First-principles data

Formula  Method  Remark  Vibrational entropy at 300 K [k_B per atom]  ZPE [meV atom⁻¹]
Zr29Y27Cu22Ti22 metallic glass  r2SCAN  a learned potential made the glass  4.69  25.2
a-W60Si20N20  r2SCAN  a learned potential made the glass  3.38  48.8
amorphous 10TiO2·90TeO2  r2SCAN+rVV10  a learned potential made the glass  2.87  62.3
a-Si90N10 (at.%, 2.528 g/cc)  r2SCAN+rVV10  a learned potential made the glass  2.30  67.0